Calculated properties

HSE06 + spin-orbit coupling gives Sr<sub>2</sub>SnSbP (P2<sub>1</sub>/m) an intrinsic conductivity per unit relaxation time (σ/τ) at T = 600 K of 0.0025 ×10¹⁸ per Ω m s and an intrinsic conductivity per unit relaxation time (σ/τ) at T = 900 K of 0.059 ×10¹⁸ per Ω m s.
r2SCAN + spin-orbit coupling gives Ba<sub>2</sub>SrCaSb<sub>2</sub>O (Immm) (remark: The undoped crystal's own electrons and holes change the coefficient by 10 μV/K or more up to 10¹⁹ per cm³ at 900 K, and the second set's often at heavier doping and lower temperature too. Those values hang on the gap, and on giving electrons and holes the same relaxation time. r2SCAN usually makes a gap too narrow. HSE06 gives these bands a gap of 0.76 eV) a relaxation-time-normalized electrical conductivity of the undoped crystal parallel to the a axis at 300 K of 4.1e-05 ×10¹⁸ per Ω m s, a relaxation-time-normalized electrical conductivity of the undoped crystal parallel to the a axis at 600 K of 0.025 ×10¹⁸ per Ω m s, a relaxation-time-normalized electrical conductivity of the undoped crystal parallel to the a axis at 900 K of 0.26 ×10¹⁸ per Ω m s, a σ<sub>b</sub>/τ (undoped, 300 K) of 2.9e-05 ×10¹⁸ per Ω m s, a σ<sub>b</sub>/τ (undoped, 600 K) of 0.017 ×10¹⁸ per Ω m s and a σ<sub>b</sub>/τ (undoped, 900 K) of 0.19 ×10¹⁸ per Ω m s.